Ag2BeSe4Sn (space group I-4), Bi at the Se position, 1 in 16 by r2SCAN+D3(BJ)-ATM -> total spin magnetic moment of the cell 1 Bohr magnetons, highest spin magnetic moment among all atomic sites 0.208 Bohr magnetons
SrCaSiO4 (space group P21/m), Al substituting for Si, 1 in 4 by TASK -> total spin magnetic moment of the cell 1 Bohr magnetons, highest spin magnetic moment among all atomic sites 0.625 Bohr magnetons
As4Ga7P2Sb (space group R3m), Pb at the Ga position (site 3 of 7), 1 in 21 by r2SCAN meta-GGA (remark: doubtful) -> total spin magnetic moment of the cell 0.375 Bohr magnetons, highest spin magnetic moment among all atomic sites 0.063 Bohr magnetons
wolframite-type magnesium tungstate, Hf at the W position, 1 in 8 by DFT (PBEsol) -> total spin magnetic moment of the cell 2 Bohr magnetons, highest spin magnetic moment among all atomic sites 0.440 Bohr magnetons
Co2Ni5Pt5 (space group C2/m), neutral N interstitial, 36-atom cell by DFT (PBEsol) (remark: doubtful) -> total spin magnetic moment of the cell 22.99 Bohr magnetons
spinel magnesium orthogermanate, Cu at the Ge position, 1 in 8 by DFT (PBEsol) -> total spin magnetic moment of the cell 3 Bohr magnetons, highest spin magnetic moment among all atomic sites 1.017 Bohr magnetons
Sr4RuGaO8 (space group Cmmm), Na substituting for Sr (site 2 of 2), 25% Na by r2SCAN meta-GGA (remark: not the ground state) -> total spin magnetic moment of the cell 2 Bohr magnetons, highest spin magnetic moment among all atomic sites 1.252 Bohr magnetons
H-type La2Si2O7 (space group P-1), neutral La vacancy (site 2 of 4), 44-atom cell by r2SCAN+D3(BJ)-ATM -> total spin magnetic moment of the cell 3 Bohr magnetons, highest spin magnetic moment among all atomic sites 0.561 Bohr magnetons
cubic tin dioxide (space group Pa-3), Lu at the Sn position, 1 in 8 by LMBJ -> total spin magnetic moment of the cell 1 Bohr magnetons, highest spin magnetic moment among all atomic sites 0.111 Bohr magnetons
BrC2CsN2Ni (space group I4/mmm), neutral C-on-N antisite defect, 28-atom cell by DFT-LDA (remark: doubtful: the moment doesn't fit the electron count, so bands are partly filled on this k-mesh) -> total spin magnetic moment of the cell 2.7 Bohr magnetons, highest spin magnetic moment among all atomic sites 1.342 Bohr magnetons
Cl3RhTe6 (space group R-3c), S at the Cl position, 1 in 12 by HSE06+D3(BJ) (remark: doubtful) -> total spin magnetic moment of the cell 0.500 Bohr magnetons, highest spin magnetic moment among all atomic sites 0.087 Bohr magnetons
Li2HgBr4 (space group P-42m), Ga substituting for Hg, 1 in 4 by mBEEF (remark: doubtful) -> total spin magnetic moment of the cell 0.407 Bohr magnetons, highest spin magnetic moment among all atomic sites 0.062 Bohr magnetons